According to HSE06+BSE, CsTaF6 (R-3m) (on the lattice of RbTaF6) has a binding energy Eb of the lowest-energy direct exciton of 4.063 eV, an energy of the lowest optically active exciton of 4.965 eV, a 589 nm reflectivity of 4.733 % and a n at 589 nm of 1.556. Experiment gives Sc2SiO5 (monoclinic C2/c) a refractive index of 1.86 (single crystal, greatest principal value). According to HSE06+BSE, Sc2SiO5 (Cmc21) has a binding energy Eb of the lowest-energy direct exciton of 1.050 eV, an energy of the lowest optically active exciton of 5.274 eV and a 589 nm refractive index with excitonic contributions included of 1.914. At the HSE06+BSE level, BaCaW2O8 (I-4m2) (on the lattice of BaSrW2O8) shows a binding energy Eb of the lowest-energy direct exciton of 2.139 eV, an energy of the lowest optically active exciton of 4.417 eV and a 589 nm refractive index with excitonic contributions included of 1.839. According to HSE06+BSE, Ca3WO6 (P21/c) has a binding energy Eb of the lowest-energy direct exciton of 1.323 eV, an energy of the lowest optically active exciton of 4.072 eV, a photon energy at which the absorption coefficient reaches 10 μm⁻¹ of 3.965 eV, a 589 nm reflectivity of 13.38 % and a n at 589 nm of 2.154. According to HSE06+BSE, La3YO6 (P3m1) (remark: doubtful) has a binding energy Eb of the lowest-energy direct exciton of 0.588 eV and a 589 nm refractive index with excitonic contributions included of 2.165. According to HSE06+BSE, Ag2HfCl2Br4 (C2/m) has a binding energy Eb of the lowest-energy direct exciton of 0.849 eV, an energy of the lowest optically active exciton of 2.735 eV and a 589 nm refractive index with excitonic contributions included of 2.269. According to HSE06+BSE, TiGeO4 (I-4m2) (-3% biaxial strain in the (001) plane, other dimensions held) has a binding energy Eb of the lowest-energy direct exciton of 0.439 eV, an energy of the lowest optically active exciton of 4.080 eV and a 589 nm refractive index with excitonic contributions included of 2.282. According to HSE06+BSE, Cs2Li4Br5Cl (I-42m) (at 0.5 GPa) has a binding energy Eb of the lowest-energy direct exciton of 0.724 eV, an energy of the lowest optically active exciton of 5.198 eV and a 589 nm refractive index with excitonic contributions included of 1.846. Experiment gives unstrained CaTiO3 (perovskite, Pnma) a refractive index of 2.34 (at 589 nm). According to HSE06+BSE, tetragonal CaTiO3 (+2.25% shear strain between [100] and [001]) has a binding energy Eb of the lowest-energy direct exciton of 0.490 eV and a 589 nm refractive index with excitonic contributions included of 2.475. In the lab, unstrained LiNbO3 (R3c) shows a refractive index of 2.3 (single crystal, birefringent). At the G0W0+BSE level, ferroelectric LiNbO3 (R3c) (-0.5% biaxial strain in the (11-20) plane) shows a binding energy Eb of the lowest-energy direct exciton of 0.684 eV, an energy of the lowest optically active exciton of 5.198 eV and a 589 nm refractive index with excitonic contributions included of 2.277. At the HSE06+BSE level, Ba2LaNbO6 (I4/m) (-1.6% uniaxial strain along [100]) (remark: doubtful) shows a binding energy Eb of the lowest-energy direct exciton of 0.609 eV, an energy of the lowest optically active exciton of 4.272 eV and a 589 nm refractive index with excitonic contributions included of 2.234. In the lab, Kr (solid, Fm-3m) shows an exciton binding energy of 1.53 eV (depends on the exciton model applied) and a refractive index of 1.367 (at 589 nm, 67 K). According to G0W0+BSE, Kr (Im-3m) has a binding energy Eb of the lowest-energy direct exciton of 2.137 eV, an energy of the lowest optically active exciton of 9.368 eV and a 589 nm refractive index with excitonic contributions included of 1.366. At the HSE06+BSE level, C6H5N3OS (P21) (at 6 GPa) shows a binding energy Eb of the lowest-energy direct exciton of 1.732 eV and an energy of the lowest optically active exciton of 2.554 eV. In experiments on unstrained BN (hexagonal, P63/mmc), the exciton binding energy is 150 meV (approximate). In experiments on unstrained BN (zinc blende, F-43m), the refractive index is 2.1 (300 K, infrared). According to HSE06+BSE, BN (Fmm2) (+3.6% shear strain between [001] and [010]) has a binding energy Eb of the lowest-energy direct exciton of 0.748 eV, an energy of the lowest optically active exciton of 5.072 eV and a 589 nm refractive index with excitonic contributions included of 2.193. At the HSE06+BSE level, corundum-type Mg4Ta2O9 (P-3c1) (at 12 GPa) shows a binding energy Eb of the lowest-energy direct exciton of 0.982 eV, an energy of the lowest optically active exciton of 5.187 eV and a 589 nm refractive index with excitonic contributions included of 2.002. According to HSE06+BSE, hafnon (HfSiO4) has a binding energy Eb of the lowest-energy direct exciton of 1.037 eV, an energy of the lowest optically active exciton of 6.588 eV and a 589 nm refractive index with excitonic contributions included of 2.011.